Simulation summary

1. Ca$_2$Pd$_3$PtSi$_4$ (space group P$\bar{4}$m2): r2SCAN ħω_p (intraband, unscreened) 5.20 eV, smallest principal value of unscreened ħω_p 3.61 eV, lowest plasmon energy ħω_pl 16.56 eV, −ε$_1$/ε$_2$ at 633 nm 1.0, absorptance averaged over the solar spectrum in the opaque limit 32 %, visible transmittance T$_{vis}$ at a film thickness of 10 nm 39 %
2. Zr2PtN (space group Cmcm): r2SCAN ħω_p (intraband, unscreened) 4.19 eV, smallest principal value of unscreened ħω_p 3.02 eV, lowest plasmon energy ħω_pl 13.77 eV, absorptance averaged over the solar spectrum in the opaque limit 44 %, visible transmittance T$_{vis}$ at a film thickness of 10 nm 23 %, hyperbolic bandwidth 0.00 eV
3. Ti$_4$Mn$_3$Co (space group Pmmm): r2SCAN ħω_p (intraband, unscreened) 4.66 eV, smallest principal value of unscreened ħω_p 4.07 eV, lowest plasmon energy ħω_pl 15.72 eV, absorptance averaged over the solar spectrum in the opaque limit 44 %, visible transmittance T$_{vis}$ at a film thickness of 10 nm 25 %, hyperbolic bandwidth 0.00 eV
4. Ba3Cu4Ga2 (space group C2/m): r2SCAN ħω_p (intraband, unscreened) 2.96 eV, smallest principal value of unscreened ħω_p 1.59 eV, lowest plasmon energy ħω_pl 9.38 eV, −ε$_1$/ε$_2$ at 633 nm 0.37, absorptance averaged over the solar spectrum in the opaque limit 42 %, visible transmittance T$_{vis}$ at a film thickness of 10 nm 37 %
5. LaPt$_5$Ge$_2$ (space group Immm): r2SCAN ħω_p (intraband, unscreened) 3.55 eV, smallest principal value of unscreened ħω_p 3.39 eV, lowest plasmon energy ħω_pl 14.68 eV, absorptance averaged over the solar spectrum in the opaque limit 44 %, visible transmittance T$_{vis}$ at a film thickness of 10 nm 24 %, hyperbolic bandwidth 0.00 eV
6. PrPdGa (space group Pnma): r2SCAN ħω_p (intraband, unscreened) 3.18 eV, smallest principal value of unscreened ħω_p 2.80 eV, lowest plasmon energy ħω_pl 12.79 eV, −ε$_1$/ε$_2$ at 633 nm 0.36, absorptance averaged over the solar spectrum in the opaque limit 39 %, visible transmittance T$_{vis}$ at a film thickness of 10 nm 34 %
7. Ni4CuGe (space group C2/m): r2SCAN ħω_p (intraband, unscreened) 4.99 eV, smallest principal value of unscreened ħω_p 4.58 eV, lowest plasmon energy ħω_pl 18.11 eV, −ε$_1$/ε$_2$ at 633 nm 0.48, absorptance averaged over the solar spectrum in the opaque limit 35 %, visible transmittance T$_{vis}$ at a film thickness of 10 nm 30 %
8. Ta$_4$AlSiC$_2$ (space group P$\bar{6}$m2): r2SCAN ħω_p (intraband, unscreened) 4.25 eV, smallest principal value of unscreened ħω_p 1.59 eV, lowest plasmon energy ħω_pl 21.61 eV, −ε$_1$/ε$_2$ at 633 nm 0.14, absorptance averaged over the solar spectrum in the opaque limit 44 %, visible transmittance T$_{vis}$ at a film thickness of 10 nm 27 %
9. Cu$_7$Cd$_4$As (space group Pnnm): r2SCAN ħω_p (intraband, unscreened) 4.26 eV, smallest principal value of unscreened ħω_p 4.04 eV, lowest plasmon energy ħω_pl 10.89 eV, −ε$_1$/ε$_2$ at 633 nm 0.55, absorptance averaged over the solar spectrum in the opaque limit 31 %, visible transmittance T$_{vis}$ at a film thickness of 10 nm 21 %
10. YSc$_5$Al$_6$ (space group Immm): r2SCAN ħω_p (intraband, unscreened) 3.27 eV, lowest plasmon energy ħω_pl 14.39 eV, −ε$_1$/ε$_2$ at 633 nm 0.02, absorptance averaged over the solar spectrum in the opaque limit 43 %, visible transmittance T$_{vis}$ at a film thickness of 10 nm 17 %, hyperbolic bandwidth 0.00 eV
11. Sc$_5$Ir$_4$Zn (space group P4/mmm): r2SCAN ħω_p (intraband, unscreened) 3.71 eV, smallest principal value of unscreened ħω_p 3.63 eV, lowest plasmon energy ħω_pl 12.76 eV, −ε$_1$/ε$_2$ at 633 nm 0.62, absorptance averaged over the solar spectrum in the opaque limit 39 %, visible transmittance T$_{vis}$ at a film thickness of 10 nm 38 %
12. Ca$_2$PdCu$_3$P$_4$ (space group P$\bar{4}$m2): r2SCAN ħω_p (intraband, unscreened) 4.24 eV, smallest principal value of unscreened ħω_p 3.31 eV, lowest plasmon energy ħω_pl 16.77 eV, −ε$_1$/ε$_2$ at 633 nm 0.24, absorptance averaged over the solar spectrum in the opaque limit 43 %, visible transmittance T$_{vis}$ at a film thickness of 10 nm 55 %